Calculated properties

linear response in r²SCAN gives orthorhombic La2Pt4Al3 in Cmce, orthorhombic an electron-phonon coupling parameter λ_el-ph of 0.66.